r2SCAN gives Ti3Pt3Al2 (space group #193) a CIELAB lightness L* of 79, a CIELAB a* of 0.00, a colour coordinate b* of 1 and a CIELAB chroma of 1.
r2SCAN predicts that Sc8Au2C3N3 (space group P-3m1) has a CIELAB lightness L* of 75, a CIELAB a* of -1, a colour coordinate b* of 16 and a CIELAB chroma of 16.
r2SCAN gives TaMnCoIr (space group #47) a CIELAB lightness L* of 76, a CIELAB a* of 1, a colour coordinate b* of -4 and a CIELAB chroma of 4.
r2SCAN predicts that ScAuGa5 (space group #123) has a CIELAB lightness L* of 84, a CIELAB a* of 0.00, a colour coordinate b* of 1 and a CIELAB chroma of 1.